SevenNet-0 (machine-learned potential) run on Sc2InGaSe6 (R3) finished: cell volume (hexagonal axes, 30 atoms) = 737.1 Å³
r2SCAN run on CaMn3Al9 (C2/m) finished: volume of the unit cell = 415.7 Å³, number of formula units Z = 2
r2SCAN run on Mg5NbO6 (C2/m) finished: cell volume = 235.0 Å³, number of formula units Z = 2, volume per atom = 9.791 Å³
r²SCAN+rVV10 run on gallia (Ga2O3) (R-3m) finished: unit cell volume (hexagonal axes) = 158.6 Å³, number of formula units Z = 3, volume per atom = 10.57 Å³
r2SCAN run on MgNbRhIr (F-43m) finished: volume of the unit cell = 246.9 Å³, number of atoms in the cell = 16
r2SCAN run on Fe2GeAs (P-6m2) finished: unit cell volume (Z = 1) = 59.52 Å³
r²SCAN+U run on huntite-type lanthanum ferroborate finished: unit cell volume (hexagonal axes) = 619.2 Å³, number of formula units Z = 3
PBE+D3(BJ) run on zirconium(IV) sulfide (ZrS2) (P-3m1) finished: volume of the unit cell = 65.34 Å³, number of formula units Z = 1, volume per atom = 21.78 Å³
r2SCAN run on La2PtGe (Amm2) finished: unit cell volume (8 atoms) = 212.0 Å³
r²SCAN+rVV10 run on BeBO2Br (P21) finished: cell volume = 162.8 Å³, number of atoms in the cell = 10
PBE run on Ge2BiSbTe5 (Cm) finished: unit cell volume (18 atoms) = 593.6 Å³
vdW-DF-cx run on Rb3Rh2I9 (R3m) finished: volume of the unit cell (hexagonal axes, Z = 3) = 1568 Å³